Calculated properties

According to r2SCAN meta-GGA, hexagonal Ti<sub>2</sub>CSb (No. 194) has a net magnetic moment per formula unit of 0.00 μB.
According to r2SCAN meta-GGA, monoclinic KAlTe<sub>2</sub> (No. 15) has a magnetic moment of 0.00 μB per formula unit.
According to DFT (PBEsol), orthorhombic CoPd (No. 59) (remark: another spin order may be lower) has a magnetic moment per formula unit of 2.11 μB.
At the r2SCAN meta-GGA level, orthorhombic iridium tetrafluoride (No. 43) shows a net moment of 1.0 μB per formula unit.